DFT results

With r2SCAN meta-GGA, we obtain for Ca3FP2 [C2/c, monoclinic] a r2SCAN band gap before spin-orbit correction of 1.48 eV. With r2SCAN meta-GGA, we obtain for GeS2 [Fdd2, orthorhombic] (shear strain of +3% between the [001] and [010] directions) a lowest ω_opt(Γ) (< 0 if imaginary) of 35.21 cm-1, an average high-frequency dielectric constant of 4.270 and a n_avg (long-wavelength limit, mean over directions) of 2.067. In experiments on unstrained GeS2 (orthorhombic, Fdd2), the refractive index is 2.3 (single crystal, greatest principal value, yellow light). With r2SCAN meta-GGA, we obtain for RbCmW2O8 [C2/c, monoclinic] a Cm spin moment magnitude (with SOC) of 6.24 μ_B. Calculations on garnet-type Ga3La3O12Sc2 with r2SCAN meta-GGA yield a κ_lat along the a axis at room temperature from the phonon Boltzmann equation in r2SCAN of 6.62 W/(m·K), a lattice thermal conductivity along the b axis at room temperature (BTE, r2SCAN) of 6.62 W/(m·K), a lattice thermal conductivity along the c axis at room temperature (BTE, r2SCAN) of 6.62 W/(m·K), a cutoff MFP giving half of the total lattice thermal conductivity at room temperature by the BTE with the r2SCAN meta-GGA of 119.3 nm, a κL (avg., isotopically pure, 300 K, r2SCAN-BTE) of 7.13 W/(m·K) and a four-phonon contribution to the total scattering rate of heat-carrying phonons at room temperature (BTE, r2SCAN) of 3.2 %. With r2SCAN+U, we obtain for AgCu5F12 [P-1] an average net Bader charge per Ag atom of 1.29 e, an average net Bader charge per Cu atom of 1.45 e and an average net Bader charge per F atom of -0.71 e. Calculations on bcc Tb with r2SCAN meta-GGA yield an average net Bader charge per Tb atom of 0.00 e. Calculations on the Te vacancy in Be4SeTe3 [P-4m2, tetragonal] (crystallographic site 2f, (x, y, z) = (0.5, 0.5, 0.26)) with r2SCAN with HSE06 band edges (remark: further charges may be stable) yield an unpaired-spin count for q = +2 of 0.00, an unpaired-spin count for q = +1 of 1 and an unpaired-spin count for q = 0 of 0.00. With r2SCAN meta-GGA, we obtain for Ca3SrZn8 [P3m1, trigonal] a free-carrier plasma frequency of 4.25 eV, an rms band velocity at the Fermi level of 5.67 ×10⁵ m/s, a ρλ of 16.5 ×10⁻¹⁶ Ω m², a minimum plasma frequency of 3.55 eV, a highest plasma frequency ωp in any direction of 4.57 eV and a ρλ along the most favorable axis of 15.2 ×10⁻¹⁶ Ω m². Calculations on AuPd3Sn2 [P-3m1, trigonal] with r2SCAN meta-GGA yield an average net Bader charge per Pd atom of -0.38 e, an average net Bader charge per Au atom of -0.37 e and an average net Bader charge per Sn atom of 0.75 e. Calculations on GaY4Zn3 [R-3m, rhombohedral] with r2SCAN meta-GGA yield a stiffness coefficient c11 of 130 GPa, a stiffness coefficient c12 of 39.4 GPa, a stiffness coefficient c13 of 31.2 GPa, a stiffness coefficient c33 of 137 GPa, a stiffness coefficient c44 of 36.7 GPa and a stiffness coefficient c14 of -12.1 GPa. With G0W0 from r2SCAN, we obtain for La4Sb2I3 [P-3m1] (start: r²SCAN) a quasiparticle renormalization factor Z at EF from G₀W₀ on top of r²SCAN of 0.65, a G0W0 band narrowing at the Fermi level (r2SCAN starting point) of -64 % and an occupied bandwidth from G₀W₀ on top of r²SCAN of 1.42 eV. Calculations on BaCaCuSi3 [Fmmm, orthorhombic] with r2SCAN meta-GGA yield a real part ε1 of the complex permittivity for 633 nm light of 10 and an imaginary permittivity ε″ at 633 nm of 10. Calculations on As4NbRb7 [Pmn21, orthorhombic] with r2SCAN+rVV10 yield an electron effective mass m* of 4.30 mₑ. With r2SCAN meta-GGA, we obtain for CaIn2Ga [I4/mmm] an average QTAIM atomic volume of Ca of 14.3 Å3, an average QTAIM atomic volume of In of 29.0 Å3 and an average QTAIM atomic volume of Ga of 24.3 Å3. With r2SCAN shifted to the HSE06 gap + spin-orbit coupling, we obtain for Br6LiNaPb2 [R3, rhombohedral] a refractive index in the long-wavelength limit of 2.11, a high-frequency dielectric constant of 4.44, a refractive index at a wavelength of 589 nm of 2.23, a birefringence in the long-wavelength limit of 0.040, a Δn at 589 nm of 0.051 and a V-number of 10. With r2SCAN+rVV10, we obtain for Ba2Bi2O2S3 [C2/m, monoclinic] a mh at 7° to the (100) plane normal of 0.45 mₑ, a m*h,b of 0.74 mₑ and a hole effective mass at 7° from the c axis of 1.7 mₑ. With r2SCAN meta-GGA, we obtain for Cd2HLiO7Se2 [P21/c, monoclinic] an energy offset between the first and second valence bands of 0.00 eV. With r2SCAN meta-GGA, we obtain for ZrNbP [Pnma] a mass density of 6.96 g/cm³, a signed distance to the hull of all other phases (positive above) of -85 meV atom⁻¹, an atomisation energy per atom of 6.36 eV per atom and a density of states at the Fermi level of 0.45 per eV per atom. Calculations on Sb incorporated on the Sn sublattice in alpha-PbO2-type O2Sn with r2SCAN with HSE06 band edges (remark: further charges may be stable) yield an E(+/0) - E_VBM of 3.11 eV and an E_CBM - E(+/0) of 0.02 eV. Measurements on O2Sn (P42/mnm) find a defect level below the conduction band of 35 meV (for Sb, donor). Measurements on O2Sn (rutile, P42/mnm) find a defect level below the conduction band of 0.034 eV (for Sb, donor, donor density 9.2e15 cm-3). With r2SCAN meta-GGA, we obtain for Ir7V3 [C2/m, monoclinic] a V 3d contribution to N(EF) in states per eV per V atom of 1.11 and an Ir 5d contribution to N(EF) in states per eV per Ir atom of 0.44. With r2SCAN+rVV10, we obtain for Ba2ZnS3 [Pnma] (at 300 K) a phonon thermal conductivity along the a axis of 2.2 W/(m·K), a lattice thermal conductivity along the b axis of 2.6 W/(m·K) and a κph ∥ c of 1.9 W/(m·K). With r2SCAN meta-GGA, we obtain for S2SnY3 [P-3m1, trigonal] a DOS-weighted average of E − EF over occupied S 3p states of -5.39 eV. Calculations on LiSH [Ama2] with HSE06+BSE yield an index of refraction at 589 nm (excitons included) of 1.998. Calculations on Co4Ga3Ta [I4/mmm, tetragonal] with r2SCAN meta-GGA yield a volume dependence of the magnetic moment, ∂ln m/∂ln V of 1.62 and a K of 198 GPa.